Computed values

[r²SCAN+rVV10] Sr4AuGa (P4/mmm): formation enthalpy = -0.41 eV/atom
[r²SCAN] TaCr2Pt8 (Immm): formation enthalpy = -0.44 eV/atom
[r²SCAN+U] Sr2FePdO6 (R-3, no. 148): formation enthalpy = -1.94 eV/atom
[r²SCAN] SrNiHfS3 (P21/m): formation enthalpy = -1.69 eV/atom
[r²SCAN-L] Ag4TeSe2 (P1, no. 1) (remark: doubtful: it includes the strain energy of another functional's geometry): formation enthalpy = -0.04 eV/atom
[r²SCAN] BaMg2(AsO4)2 (R-3, no. 148): formation enthalpy = -2.35 eV/atom
[PBEsol] YHfN2 (R-3m, no. 166): formation enthalpy = -1.93 eV/atom
[HSE06] Zr3TiNb4O12N4 (P1, no. 1): formation enthalpy = -2.63 eV/atom